DFT results

CsRhP2S7 (C2) by r2SCAN+rVV10 → hole mass (at 4° from a) 2.2 m_e, hole mass (at 4° from the normal to the ab plane) 4.7 m_e, hole mass (along b) 6.9 m_e
Ti4C2ON (R-3m, no. 166) by DFT-r2SCAN → resistivity times mean free path along worst axis 14.8 ×10⁻¹⁶ Ω m²
Y5Mg4Ru4 (I4/m, no. 87) by DFT-r2SCAN → elastic constant (C16) 5.0 GPa
YPd4Al8 (I4/mmm) by r2SCAN+rVV10 → shear modulus 81 GPa, Young's modulus 202 GPa
MoPd4Ag (Pmmm) by DFT-r2SCAN → elastic constant (C11) 322 GPa, elastic constant (C12) 156 GPa, elastic constant (C13) 97.0 GPa, elastic constant (C22) 257 GPa, elastic constant (C23) 147 GPa, elastic constant (C33) 286 GPa
Pd2InS3 (P-3m1, no. 164) by DFT-r2SCAN → interband ε2 (0.5 eV) 71, interband ε2 (0.75 eV) 28, interband ε2 (1 eV) 23, interband ε2 (1.25 eV) 16, interband ε2 (1.5 eV) 10, interband ε2 (2 eV) 12
MgCoSn2V3(PO4)6 (P1, no. 1) by r2SCAN+U → magnetic moment 0.05 μB/atom
Ba3Ta2CrO9 (P-3m1) by MN12-SX → largest spin moment on one atom 2.813 μB
antimony(III) selenide (Cmce, no. 64) by SCAN → density 5.64 g/cm³ [experimental value: Sb2Se3 (orthorhombic, Pnma): density = 5.84 g/cm³]
Ta2W3Si10 (C2/m, no. 12), (110) facet by DFT-r2SCAN → work function 4.87 eV
CaMg6Si2 (P4/mmm, no. 123) by DFT-r2SCAN → field gradient Vzz (Ca) 0.19 ×10²¹ V/m², field gradient's asymmetry (Ca) 0.00, quadrupole coupling size (Ca) 0.183 MHz, highest NQR line (Ca) 0.039 MHz, field gradient Vzz (Si) 1.83 ×10²¹ V/m², field gradient's asymmetry (Si) 0.00
PtAuSb2 (P-3m1, no. 164) by DFT-HSE06 → volume 22.3 Å³/atom
VP2Se6 (R3) by r2SCAN+rVV10 → energy above hull 14 meV/atom, cohesive energy 3.48 eV/atom, density 4.42 g/cm³
Tl4CeSe4 (C2/m, no. 12) by r2SCAN+rVV10 shifted to the HSE06 gap → calculated onset above band gap 0.52 eV, onset of direct absorption at 10 per μm 2.26 eV, direct absorption at 589 nm 7.9 per μm, efficiency of an ideal solar cell 0.5 μm thick by direct absorption 18.8 %
AuZnGa (P-62m, no. 189) by LAK → density of states within about 0.2 eV of the Fermi level 0.280 states/eV per atom
ZnNi2IrO6 (R3, no. 146) by r2SCAN+U and HSE06 → highest polar longitudinal frequency 688 cm-1
SrPd2Pt2Ag (Imm2, no. 44) by DFT-PBEsol → lowest optical phonon at the zone centre (negative if imaginary) 59.25 cm⁻¹
Li4PtIrO6 (C2, no. 5), 193Ir Mössbauer spectrum by DFT-r2SCAN → isomer shift against Ir metal (Ir) -0.91 mm/s
YSb3S6 (Pmn21), gap: HSE06, wavelength: 1310, height: 262 by r2SCAN with the gap of HSE06, with independent particles → highest principal refractive index at 1310 nm 3.42
Ta4Mo (R-3m, no. 166), ε_[11-20] = +2.25%, uniaxial by OFR2 → volume 17.4 Å³/atom
Rb3HgMn2Br9 (P-3m1, no. 164) by r2SCAN+U+rVV10 → hole mass (in the ab plane) 1.6 m_e, hole mass (along c) 2.4 m_e
Sc5Ta2C4N3 (R-3m, no. 166) by Meep, on r2SCAN → wire-grid extinction ratio at 248 nm 48.9 dB, wire-grid transmittance at 248 nm 41 %
Ag2MnGeS4 (I-4, no. 82) by DFT-r2SCAN → volume 22.1 Å³/atom
ZnSn (Pm-3m, no. 221) by DFT-r2SCAN → density 7.163 g/cm³, mean distance to the nearest neighbour 3.026 Å, lattice constant a 3.495 Å, mean distance from the Zn site to its 8 nearest neighbours 3.026 Å